Simulation summary

| formula | symmetry | method | remark | B/G | longitudinal elastic wave velocity (vl) [km/s] | vt [km/s] | Debye-averaged speed of sound [km/s] | Debye temperature θD [K] | glass limit of κ_lat [W/(m K)] |
|---|---|---|---|---|---|---|---|---|---|
| orthorhombic KAgCO₃ (silver potassium carbonate) | Ibca | r2SCAN | - | 2.28 | 3.96 | 2.08 | 2.33 | 285 | 0.77 |
| tetragonal Sc₂Mg₂Ru | I4/mmm | r2SCAN | metallic, and in good metals electrons carry most of the heat | 1.70 | 5.48 | 3.15 | 3.50 | 379 | 0.87 |
| hexagonal La₃TiAs₅ | P6₃/mcm | r2SCAN | metallic, and in good metals electrons carry most of the heat | 1.80 | 4.39 | 2.48 | 2.76 | 287 | 0.64 |
| orthorhombic RuIrO₄ | Cmmm | r2SCAN | - | 2.66 | 6.73 | 3.37 | 3.78 | 514 | 1.6 |
| trigonal La₂Ag₂SnSi | P3m1 | r2SCAN | metallic, and in good metals electrons carry most of the heat | 1.86 | 4.12 | 2.31 | 2.57 | 260 | 0.56 |
| tetragonal CuAg₃Au₄ | I4/mmm | r2SCAN | metallic, and in good metals electrons carry most of the heat | 4.72 | 3.42 | 1.39 | 1.57 | 183 | 0.53 |
| tetragonal MoPd₅Ag₂ | I4/mmm | r2SCAN | metallic, and in good metals electrons carry most of the heat | 2.60 | 4.72 | 2.38 | 2.67 | 319 | 0.85 |
| hexagonal Rb₂Mo₃O₉(SeO₃) | P6₃ | r2SCAN | - | 2.33 | 4.03 | 2.11 | 2.36 | 281 | 0.74 |
| monoclinic Ca₃Sc₂TaN₆ | C2/m | r2SCAN | metallic, and in good metals electrons carry most of the heat | 1.51 | 7.83 | 4.64 | 5.14 | 657 | 1.8 |
| Zr4CuSi | P4/mcc | r2SCAN | metallic, and in good metals electrons carry most of the heat | 2.97 | 5.10 | 2.46 | 2.76 | 307 | 0.77 |
| Ca3TiTa3N8 | R-3m | r2SCAN | metallic, and in good metals electrons carry most of the heat | 1.36 | 7.17 | 4.37 | 4.82 | 619 | 1.6 |
| Sc5NbCo6 | Immm | r2SCAN | metallic, and in good metals electrons carry most of the heat | 1.61 | 5.94 | 3.47 | 3.84 | 461 | 1.2 |
| HfNbMo4 | Cmmm | r2SCAN | metallic, and in good metals electrons carry most of the heat | 2.17 | 5.68 | 3.03 | 3.39 | 394 | 1.0 |
| norbergite-type Fe₃BO₆ | - | r2SCAN+U | - | 2.10 | 8.26 | 4.46 | 4.98 | 697 | 2.1 |
| Ni2MnRhO6 | R3 | r2SCAN+U | - | 2.04 | 7.40 | 4.03 | 4.49 | 626 | 1.9 |
| orthorhombic Hf₂ZrP | Cmcm | r2SCAN | metallic, and in good metals electrons carry most of the heat | 2.00 | 4.73 | 2.59 | 2.89 | 320 | 0.76 |